We ran DFT (r2SCAN) on tetragonal Mn₂NbTi (No. 123) and found that its d_NN(Nb–Mn) is 2.61 Å and its d_NN(Ti–Mn) is 2.61 Å.
When tetragonal Ga₂PdCaGe (No. 107) is calculated with DFT (r2SCAN), the d_NN(Pd–Ge) is 2.51 Å, the d_NN(Pd–Ga) is 2.52 Å and the d_NN(Ca–Ge) is 3.11 Å.
We ran r2SCAN+rVV10 on orthorhombic LaBaLiTe₃ (No. 63) and found that its d_NN(Li–Te) is 2.76 Å, its d_NN(La–Te) is 3.19 Å and its d_NN(Ba–Te) is 3.48 Å.
When La4MgZn5 (P4/mmm) is calculated with DFT (r2SCAN), the Zn–Zn nearest-neighbor distance is 2.87 Å, the d_NN(Mg–Zn) is 2.96 Å and the d_NN(La–Zn) is 3.21 Å.
We ran r2SCAN+U on monoclinic RuCuLaSrO₆ (No. 7) and found that its d_NN(Cu–O) is 1.94 Å, its d_NN(Ru–O) is 1.95 Å, its d_NN(La–O) is 2.43 Å and its d_NN(Sr–O) is 2.50 Å.
We ran DFT (r2SCAN) on monoclinic Ag₅F (No. 8) and found that its d_NN(Ag–F) is 2.31 Å and its Ag–Ag nearest-neighbor distance is 2.84 Å.
We ran DFT (r2SCAN) on MgHf5N6 (C2/m) and found that its d_NN(Mg–N) is 2.21 Å and its d_NN(Hf–N) is 2.23 Å.
When Pa3Pu2O9 (I-4m2) is calculated with r2SCAN+U, the d_NN(Pa–O) is 2.26 Å and the d_NN(Pu–O) is 2.38 Å.
When Fr3(B12H12)Cl (R-3m) is calculated with DFT (r2SCAN), the d_NN(B–H) is 1.20 Å, the d_NN(Fr–H) is 3.15 Å and the d_NN(H–Cl) is 3.55 Å.
We ran r2SCAN+rVV10 on orthorhombic CdBa₂P₂ (No. 36) and found that its d_NN(Cd–P) is 2.66 Å and its d_NN(Ba–P) is 3.11 Å.
When orthorhombic InMg₂NaF₈ (No. 65) is calculated with DFT (r2SCAN), the d_NN(Mg–F) is 1.97 Å, the d_NN(In–F) is 2.06 Å and the d_NN(Na–F) is 2.18 Å.
When CaScAu4Al2 (R-3m) is calculated with DFT (r2SCAN), the d_NN(Au–Al) is 2.71 Å, the d_NN(Sc–Au) is 2.74 Å and the d_NN(Ca–Au) is 3.07 Å.
When monoclinic C₈H₁₀K₄O₁₃ (No. 5) is calculated with r2SCAN+rVV10, the d_NN(H–O) is 0.98 Å, the d_NN(H–C) is 1.10 Å, the d_NN(C–O) is 1.25 Å and the d_NN(K–O) is 2.69 Å.
We ran DFT (r2SCAN) on tetragonal SnCrPtO₆ (No. 102) and found that its d_NN(Cr–O) is 1.92 Å, its d_NN(Pt–O) is 1.98 Å and its d_NN(Sn–O) is 2.04 Å.
We ran DFT (r2SCAN) on orthorhombic AlZnAu₃ (No. 63) and found that its d_NN(Au–Al) is 2.67 Å and its d_NN(Au–Zn) is 2.67 Å.
When tetragonal Fe₂Sr₃O₇ (No. 139) is calculated with DFT (r2SCAN), the d_NN(Fe–O) is 1.91 Å and the d_NN(Sr–O) is 2.51 Å.
When triclinic VZnF₆ (No. 2) is calculated with r2SCAN+U, the d_NN(V–F) is 1.84 Å and the d_NN(Zn–F) is 1.99 Å.
When triclinic Pb₂K₆O₅ (No. 2) is calculated with DFT (r2SCAN), the d_NN(Pb–O) is 2.15 Å and the d_NN(K–O) is 2.58 Å.
When monoclinic Sn₂RbCsCl₆ (No. 15) is calculated with r2SCAN+rVV10, the d_NN(Sn–Cl) is 2.50 Å, the d_NN(Rb–Cl) is 3.36 Å and the d_NN(Cs–Cl) is 3.41 Å.
When Cu6TaNbS8 (P-4m2) is calculated with DFT (r2SCAN), the d_NN(Nb–S) is 2.31 Å, the d_NN(Ta–S) is 2.31 Å and the d_NN(Cu–S) is 2.35 Å.
When monoclinic C₂H₉N₂O₅PTi (No. 14) is calculated with r2SCAN+U+rVV10, the d_NN(N–H) is 1.02 Å, the d_NN(H–C) is 1.09 Å, the d_NN(P–O) is 1.53 Å and the d_NN(Ti–O) is 1.76 Å.
We ran DFT (r2SCAN) on rhombohedral Au₂Pd₇Ba₃ (No. 166) and found that its d_NN(Pd–Au) is 2.76 Å, its Pd–Pd nearest-neighbor distance is 2.80 Å, its d_NN(Ba–Pd) is 3.22 Å and its d_NN(Ba–Au) is 3.27 Å.
When tetragonal Ga₂Pd₂Ba (No. 139) is calculated with DFT (r2SCAN), the d_NN(Pd–Ga) is 2.56 Å and the d_NN(Ba–Pd) is 3.46 Å.
We ran DFT (r2SCAN) on hexagonal Al₃Cu₂PtZr₃ (No. 189) and found that its d_NN(Cu–Al) is 2.52 Å, its d_NN(Pt–Al) is 2.61 Å and its d_NN(Zr–Pt) is 2.78 Å.
When tetragonal GaZnPdRh (No. 99) is calculated with DFT (r2SCAN), the d_NN(Rh–Ga) is 2.56 Å, the d_NN(Rh–Zn) is 2.62 Å and the d_NN(Pd–Ga) is 2.64 Å.
We ran DFT (r2SCAN) on Hf3Pt2Si3 (Cmcm) and found that its Si–Si nearest-neighbor distance is 2.33 Å, its d_NN(Pt–Si) is 2.42 Å and its d_NN(Hf–Si) is 2.71 Å.
When PdCrF6 (R-3) is calculated with r2SCAN+U, the d_NN(Cr–F) is 1.90 Å and the d_NN(Pd–F) is 2.04 Å.
When tetragonal Na₂KRbSe₂ (No. 99) is calculated with r2SCAN+rVV10, the d_NN(Na–Se) is 2.90 Å, the d_NN(K–Se) is 3.36 Å and the d_NN(Rb–Se) is 3.37 Å.
When tetragonal IrNiCo₁₄ (No. 123) is calculated with DFT (r2SCAN), the Co–Co nearest-neighbor distance is 2.46 Å, the d_NN(Co–Ir) is 2.51 Å and the d_NN(Co–Ni) is 2.51 Å.
When hexagonal ScK₃Si₂O₇ (No. 194) is calculated with DFT (r2SCAN), the d_NN(Si–O) is 1.62 Å, the d_NN(Sc–O) is 2.12 Å and the d_NN(K–O) is 2.75 Å.
We ran DFT (r2SCAN) on rhombohedral Ba₄N₁₂Te (No. 148) and found that its N–N nearest-neighbor distance is 1.15 Å, its d_NN(Ba–N) is 2.75 Å and its d_NN(Ba–Te) is 3.66 Å.
When tetragonal Ga₄Cu₃PtLa₂ (No. 115) is calculated with DFT (r2SCAN), the d_NN(Cu–Ga) is 2.46 Å, the d_NN(Pt–Ga) is 2.52 Å and the d_NN(La–Ga) is 3.27 Å.